KCo2In9 (P6/mmm, No. 191) | r2SCAN | imaginary part of the interband dielectric function at 0.5 eV 24 | imaginary part of the interband dielectric function at 0.75 eV 28 | imaginary part of the interband dielectric function at 1 eV 43 | imaginary part of the interband dielectric function at 1.25 eV 41 | imaginary part of the interband dielectric function at 1.5 eV 45 | imaginary part of the interband dielectric function at 2 eV 31
Li3Co3FeO8 (C2/m, No. 12) | r²SCAN+U | mean Bader charge on lithium atoms 0.91 e | mean Bader charge on cobalt atoms 1.48 e | mean Bader charge on iron atoms 1.81 e | mean Bader charge on oxygen atoms -1.12 e
SrRhAl (Cmcm, No. 63) | r2SCAN | crystal density 5.50 g/cm³ | energy above the convex hull of competing phases 175 meV/atom | atomisation energy per atom 4.21 eV per atom | D(E_F) 0.47 per eV per atom
Ag7BiCu8Al16S32 (Cmm2) | r2SCAN | average volume per atom 19.9 Å³ per atom